Simulation summary

1. rhombohedral TiNb(PO4)3 (titanium niobium phosphate) (R3c, #161), holes in the valence band: HSE06 + SOC (remark: The holes are so heavy that they may hop rather than move in bands, which the calculation assumes) maximum PF/τ at 300 K 9.0 ×10¹⁰ W/(m K² s), maximum PF/τ at 600 K 11 ×10¹⁰ W/(m K² s), maximum PF/τ at 900 K 12 ×10¹⁰ W/(m K² s)
2. trigonal ordered Pb2SnS1.5Te1.5 (P3m1, #156), neutral tin monovacancy (V(Sn)) (next to 6 Te), 48 atoms per supercell, pure elements as reference: HSE06 hybrid DFT (remark: doubtful: it includes the strain energy of another functional's geometry) E_form 1.4 eV
3. orthorhombic AlIn2N3 (Cmc2_1, #36), tin-on-indium substitution (Sn(In)), Δμ from equilibrium with the host's decomposition products: r²SCAN with HSE06 band edges defect formation energy at mid-gap -0.65 eV
4. rhombohedral Ca4S3 (R-3m, #166): r²SCAN+rVV10 C11 91.8 GPa, C12 27.3 GPa, C13 24.7 GPa, C33 93.6 GPa, C44 23.3 GPa, C14 0.5 GPa
5. cubic CoGeMn3 (P2_13, #198): r2SCAN meta-GGA B0 119 GPa
6. BaCaCuO3 (C2/m): r2SCAN meta-GGA average on-site force constant of Ba 122 N/m, average on-site force constant of Ca 113 N/m, average on-site force constant of Cu 228 N/m, average on-site force constant of O 125 N/m
7. Mg3(BO3)2 (Pnnm), interstitial O, in the growth that favours it most: r²SCAN with HSE06 band edges defect formation energy of the +1 charge state for EF at the valence band edge 2.12 eV, defect formation energy of the 0 charge state for EF at the valence band edge 3.27 eV, defect formation energy of the -1 charge state for EF at the valence band edge 6.97 eV, defect formation energy of the -2 charge state for EF at the valence band edge 10.25 eV
8. tetragonal FeIr4 (I4/m, #87), (231) facet: r2SCAN meta-GGA surface energy per unit area 2.7 J/m2
9. monoclinic CoPS (cobalt phosphosulphide) (P2_1/c, #14), (100) facet, thickness t = 10.7 Å: r²SCAN+rVV10 surface ionization energy 5.3 eV
10. Hf4TiIn3 (P4/mmm): r2SCAN meta-GGA calculated band gap 0.0 eV
11. trigonal Ge3O25P6Si2 (P-31c, #163): r2SCAN meta-GGA electron mass m* in the basal (ab) plane 0.73 m0, c-axis electron effective mass 0.59 m0
12. γ-C2S (Pnma, #62): DFT (PBEsol) mh* (harmonic average over directions) 3.557 m0